Calculated properties

compound & space group & system & theory & remark & result \\
\hline
tetragonal ZrTiCr2Ge2 & P4/nmm, #129 & - & PBEsol+DMFT at 600 K with a fixed double counting & - & magnetic-ion contribution to the states at the poorer edge of the DMFT gap (0 if there is no gap or a wide band sets it) 0.00 % \\
orthorhombic Ni2GeSe4 & Pnma, #62 & - & r2SCAN meta-GGA & - & atomic volume 20.3 Å³ per atom \\
rhombohedral MgAl2GeO6 & R3, #146 & at the lattice parameters of MgAl2SnO6 & r2SCAN meta-GGA & - & lowest zone-center optical phonon frequency (negative if imaginary) 217.0 cm-1; average ε∞ 3.362; long-wavelength refractive index n∞ averaged over polarisation directions 1.834; optical anisotropy Δn (ne − no) -0.034 \\
monoclinic CaYF5 & C2/c, #15 & - & r2SCAN meta-GGA & has imaginary modes; without LO-TO splitting & highest-frequency Γ mode without LO–TO splitting 476 cm-1 \\